Simulation summary

HSE06 gives Na3InCl6 [P-31c] a theoretical band gap of 5.39 eV.
optB86b-vdW predicts that Li₂TlAsTe₄ [I-42m] (remark: doubtful: it includes the strain energy of another functional's geometry) has a ΔE_f of -0.35 eV atom⁻¹.
r2SCAN predicts that SrNiRhGe₂ [P4/nmm] has an ε″ (interband, 0.5 eV) of 43, an ε″ (interband, 0.75 eV) of 48, an ε″ (interband, 1 eV) of 31, an ε″ (interband, 1.25 eV) of 37, an ε″ (interband, 1.5 eV) of 23 and an ε″ (interband, 2 eV) of 14.
r2SCAN+U gives Pu₂Br₂Cl₃ [C2/m] a Pu 6d partial density of states at the Fermi level per eV per Pu atom of 0.038, a Pu 5f partial density of states at the Fermi level per eV per Pu atom of 2.95, a Br 4p partial density of states at the Fermi level per eV per Br atom of 0.029 and a Cl 3p partial density of states at the Fermi level per eV per Cl atom of 0.031.